Simulation summary

When Ag4Au3Ga (Immm) is calculated with r2SCAN meta-GGA, the energy above hull (E_hull) is 79 meV/atom, the E_coh per atom is 3.10 eV per atom, the density of states at the Fermi level is 0.28 per eV per atom, the γ_bare is 5.20 mJ/(mol K²), the crystal density is 13.1 g/cm^3 and the formation enthalpy with spin-orbit coupling is -0.025 eV per atom.
We ran r2SCAN meta-GGA on ZnPdLa₂As₂O₂ (No. 115) and found that its energy above hull (E_hull) is 47 meV/atom, its E_coh per atom is 5.14 eV per atom, its density of states at the Fermi level is 0.50 per eV per atom, its γ_bare is 9.44 mJ/(mol K²) and its crystal density is 6.97 g/cm^3.
We ran r2SCAN meta-GGA on PtSn₂ with 1/7 substitution of Pt atoms by Fe and 6/14 substitution of Sn atoms by Al (remark: it fails the test of stability) and found that its relative formation volume is -0.07 %, its formation enthalpy is -0.6029 eV/atom and its energy relative to competing phases is 0.0657 eV/atom.
When a (100) slab of Co₂CaSi₂N (No. 139) (3.7 Å thick film) is calculated with PBEsol+DMFT, the coefficient of the T-linear term in the electronic heat capacity is 26.352 mJ/(mol K²).